DFT results

M-yttrium tantalate (C2/c), native tantalum interstitial
functional: r2SCAN with HSE06 band edges
remark: further charges may be stable
emission width at 300 K (hole capture at charge +3): 0.59 eV

KNaLaNbO5 (P4/nmm), vacant oxygen site, site 8j at 0.02 0.02 0.68
functional: r2SCAN with HSE06 band edges
remark: further charges may be stable
emission width at 300 K (hole capture at charge +1): 0.74 eV

scheelite-type LuVO4 (I41/a), Si on V's site
functional: r2SCAN with HSE06 band edges
remark: further charges may be stable
emission width at 300 K (electron capture at charge 0): 0.67 eV

barium tetrafluoroborate (Ba(BF4)2) (C2/m), vacant boron site
functional: r2SCAN with HSE06 band edges
emission width at 300 K (hole capture at charge -3): 0.78 eV

BaGeSiS4 (P2_1/m), vacant sulfur site, site 4f at 0.29 0.5 0.59
functional: r2SCAN+rVV10 with HSE06 band edges
remark: further charges may be stable
emission width at 300 K (hole capture at charge -1): 0.54 eV

PdGeS3 (C2/m), substitutional chlorine on the sulfur site, site 4i at 0.13 0 0.97
functional: r2SCAN+rVV10 with HSE06 band edges
emission width at 300 K (hole capture at charge 0): 0.46 eV